{"compound": "Er2Be2GeO7", "space_group": "P-42_1m, tetragonal", "method": "DFT (r2SCAN)", "Fröhlich coupling constant α for electrons": 2.11, "binding energy of the electron polaron [meV]": 141, "electron-polaron mass m_pol [mₑ]": 0.72, "mean LO phonon frequency ωLO [meV]": 65}
{"compound": "holmium hydride oxide", "space_group": "F-43m, cubic", "method": "DFT (r2SCAN)", "Fröhlich coupling constant α for electrons": 1.62, "binding energy of the electron polaron [meV]": 144, "electron-polaron mass m_pol [mₑ]": 0.85, "Fröhlich α (holes)": 2.58, "hole-polaron binding energy Eb [meV]": 232, "hole polaron effective mass [mₑ]": 2.8}
{"compound": "Ba2SnTe2S2", "space_group": "P21/m", "method": "r²SCAN+rVV10 and r²SCAN", "Fröhlich coupling constant α for electrons": 1.79, "binding energy of the electron polaron [meV]": 30, "electron-polaron mass m_pol [mₑ]": 0.54, "Fröhlich α (holes)": 1.88, "hole-polaron binding energy Eb [meV]": 33, "hole polaron effective mass [mₑ]": 0.84}
{"compound": "LaAgTiO4", "space_group": "P4/nmm, tetragonal", "method": "DFT (r2SCAN)", "Fröhlich coupling constant α for electrons": 2.29, "binding energy of the electron polaron [meV]": 130, "electron-polaron mass m_pol [mₑ]": 1.2}
{"compound": "orthorhombic CaCl2", "space_group": "Pnnm", "method": "r²SCAN+rVV10 and r²SCAN", "Fröhlich coupling constant α for electrons": 4.41, "binding energy of the electron polaron [meV]": 148, "electron-polaron mass m_pol [mₑ]": 2.8, "mean LO phonon frequency ωLO [meV]": 32}
{"compound": "Cu3TaTe3S", "space_group": "R3m, rhombohedral", "method": "r²SCAN+rVV10 and r²SCAN", "Fröhlich coupling constant α for electrons": 0.103, "binding energy of the electron polaron [meV]": 2.7, "electron-polaron mass m_pol [mₑ]": 1.0, "Fröhlich α (holes)": 0.063, "hole-polaron binding energy Eb [meV]": 1.7, "hole polaron effective mass [mₑ]": 0.39}
{"compound": "magnesium tetraphosphide", "space_group": "P2_1/c, monoclinic", "method": "DFT (r2SCAN)", "Fröhlich coupling constant α for electrons": 0.406, "binding energy of the electron polaron [meV]": 12, "electron-polaron mass m_pol [mₑ]": 0.47, "Fröhlich α (holes)": 0.420, "hole-polaron binding energy Eb [meV]": 12, "hole polaron effective mass [mₑ]": 0.46}
{"compound": "brannerite cadmium metavanadate", "method": "DFT (r2SCAN)", "Fröhlich coupling constant α for electrons": 2.99, "binding energy of the electron polaron [meV]": 209, "electron-polaron mass m_pol [mₑ]": 4.2, "Fröhlich α (holes)": 2.23, "hole-polaron binding energy Eb [meV]": 164, "hole polaron effective mass [mₑ]": 2.1}
{"compound": "Sr4Zr3TiO12", "space_group": "P-1", "method": "DFT (r2SCAN)", "Fröhlich coupling constant α for electrons": 3.20, "binding energy of the electron polaron [meV]": 238, "mean LO phonon frequency ωLO [meV]": 72}
{"compound": "Rb2BiWO4(PO4)", "space_group": "Ibca, orthorhombic", "method": "DFT (r2SCAN)", "Fröhlich coupling constant α for electrons": 8.09, "mean LO phonon frequency ωLO [meV]": 40}
{"compound": "Ba2La2Se5", "space_group": "Cmce, orthorhombic", "method": "r²SCAN+rVV10 and r²SCAN", "Fröhlich coupling constant α for electrons": 2.33, "binding energy of the electron polaron [meV]": 54, "electron-polaron mass m_pol [mₑ]": 1.5, "mean LO phonon frequency ωLO [meV]": 23}
{"compound": "Ge3Te2Se", "space_group": "P3m1", "method": "r²SCAN+rVV10 and r²SCAN", "Fröhlich coupling constant α for electrons": 0.270, "binding energy of the electron polaron [meV]": 5.3, "mean LO phonon frequency ωLO [meV]": 19}
{"compound": "Na2Ga2GeSe6", "space_group": "Fdd2, orthorhombic", "method": "r²SCAN+rVV10 and r²SCAN", "Fröhlich coupling constant α for electrons": 1.07, "binding energy of the electron polaron [meV]": 24, "electron-polaron mass m_pol [mₑ]": 0.31, "Fröhlich α (holes)": 2.01, "hole-polaron binding energy Eb [meV]": 44, "hole polaron effective mass [mₑ]": 1.2}
{"compound": "magnesium cyanamide", "space_group": "P6_3/mmc, hexagonal", "method": "DFT (r2SCAN)", "Fröhlich coupling constant α for electrons": 2.54, "binding energy of the electron polaron [meV]": 185, "electron-polaron mass m_pol [mₑ]": 1.3, "Fröhlich α (holes)": 3.59, "hole-polaron binding energy Eb [meV]": 267, "hole polaron effective mass [mₑ]": 4.7}
{"compound": "K2PdH4", "space_group": "I4/mmm", "method": "DFT (r2SCAN)", "Fröhlich coupling constant α for electrons": 4.18, "binding energy of the electron polaron [meV]": 129, "electron-polaron mass m_pol [mₑ]": 2.8, "mean LO phonon frequency ωLO [meV]": 29}
{"compound": "ThSnI6", "space_group": "P-31c, trigonal", "method": "r²SCAN+rVV10 and r²SCAN", "Fröhlich coupling constant α for electrons": 3.12, "binding energy of the electron polaron [meV]": 55, "electron-polaron mass m_pol [mₑ]": 1.6, "Fröhlich α (holes)": 2.28, "hole-polaron binding energy Eb [meV]": 39, "hole polaron effective mass [mₑ]": 0.65}